- Ga₅Cu₃Y₂ (space group P4̄m2): DFT (r2SCAN) resistivity times mean free path along worst axis 14.6 ×10⁻¹⁶ Ω m²
- Au₃Cu₄Mg₂ (space group C2/m): DFT (r2SCAN) resistivity times mean free path along worst axis 12.9 ×10⁻¹⁶ Ω m²